formula  space group  system  method  remark  result
melilite-type CdSr2Ge2OS6  -  -  r2SCAN  -  E_form -1.41 eV atom⁻¹
SrCaMnS3  Pnma  -  HSE06  -  computed energy gap 2.92 eV
cubic ordered Cd0.5Hg0.5Se  Fd-3m, No. 227  -  r2SCAN  -  density of states within about 0.4 eV of the Fermi energy 0.377 states/eV per atom; E − E(P4/mmm ordering) 17.38 meV atom⁻¹
rhombohedral Mn2Te2Se  R-3m, No. 166  -  r2SCAN+SOC  -  magnetic anisotropy energy density -5.23 MJ/m³; magnetocrystalline anisotropy (MCA) -2.0 meV per magnetic atom; spin-only saturation magnetization μ₀M_s 0.77 T
Ba3CrO5  I4/mcm  -  r2SCAN  -  net magnetic moment μ 0.00 μ_B/atom
rhombohedral PtCu2CsCl8  R-3, No. 148  -  HSE06  -  magnitude of the largest Cu magnetic moment within atomic spheres 0.39 μB; magnitude of the largest Pt magnetic moment within atomic spheres 0.11 μB
orthorhombic Rh2CuF11  Iba2, No. 45  -  r2SCAN+U+rVV10  -  depth of the opposite-spin VBM below the overall VBM 0.37 eV; E_CBM(opposite spin) − E_CBM 2.09 eV
glassy hafnium-silicon-nitrogen-oxygen (18.2 at.% Hf, 18.2 at.% Si, 18.2 at.% N and 45.5 at.% O)  -  O-on-N antisite defect  HSE06  this method failed its lab check in oxides; a learned potential made the glass  site-to-site spread (1σ) of the (+1/-1) transition level above the valence band maximum 0.22 eV